Pb2Cu(OH)4Cl2 in P4mm by r2SCAN+rVV10 => total magnetic moment per formula unit 0.00 μB
Ga2MgGeN4 in I-42m by DFT (r2SCAN) => magnetic moment 0.00 μB per formula unit
In2BiTe in I41/amd by r2SCAN+rVV10 => total magnetic moment 0.00 μB per formula unit
NbIrCoAl in P42/mmc by SCAN (remark: another spin order may be lower) => magnetic moment per formula unit 1.96 μB
rhombohedral FeBiO3 in R3c by mTASK => net moment per formula unit 0.00 μB
TcLi2F6 in P-31m by DFT (r2SCAN) => net moment per formula unit 0.00 μB
Zr3N4 in Cmcm by DFT (r2SCAN) => net magnetic moment 0.00 μB/formula unit
HfCdO3 in Pnc2 by DFT-PBE => net moment 0.00 μB/formula unit
TiSi2O6 in C2/c by hybrid DFT (HSE06) => net magnetic moment per formula unit 0.00 μB
juangodoyite (Na2CuC2O6) in P21/c by DFT-PBEsol => total magnetic moment per formula unit 1.00 μB
GaMn2Na2Te5 in C2 by DFT (r2SCAN) (remark: the magnetic order is undecided) => total spin moment 9.0 μB per formula unit
FeLaC2 in Amm2 by DFT (r2SCAN) => magnetic moment 0.00 μB per formula unit